Computed values

HSE06 on a learned potential's paths run on CaFe2O4-type La2BaO4, migration of the O interstitial, ion charge: -2, path: the easiest finished: E_mig = 0.91 eV
HSE06 on a learned potential's paths run on wurtzite-derived ZnSiN2, migration of the Zn interstitial, ion charge: 2, path: the easiest finished: E_mig = 0.28 eV
DFT-HSE06 run on 4H-SiC (P6_3mc), diffusion of Si-site Ge via Si vacancies, -2 charge state, unpaired electrons: 2 finished: migration energy barrier Em parallel to the (0 0 1) plane = 3.05 eV, maximum E_saddle among steps that move the dopant = 2.88 eV
RPA+ on HSE06's orbitals run on zinc blende InP, migration of the Co interstitial, +1 charge state, unpaired electrons: 2 (remark: The search reached its limit of time before it had tried every likely hop, so a lower path is likelier than usual) finished: migration energy Em for 3D transport = 0.46 eV
DFT-HSE06 run on monoclinic HfO2, diffusion of O-site C via O vacancies, neutral (remark: this method missed its lab check) finished: diffusion barrier along [0 1 0] = 2.76 eV
DFT-r2SCAN run on θ-Al2O3, migration of the Fe interstitial, +3 charge state, unpaired electrons: 5 (remark: this method missed its lab check) finished: diffusion barrier along [0 1 0] = 0.63 eV
RPA+ on HSE06's orbitals run on HfSiO4, C migration by the interstitial mechanism, zircon-type, charge +4 (remark: this method missed its lab check) finished: diffusion barrier along [0 0 1] = 2.20 eV
CCSD(T) embedded in RPA+ run on YF3, O migration by the interstitial mechanism, orthorhombic, charge 0 (remark: In earlier runs, with structures that HSE06 relaxed itself, its barrier was 0.74 eV, so r2SCAN's may not suit this or the later methods; this method missed its lab check) finished: migration energy Em for 3D transport = 0.94 eV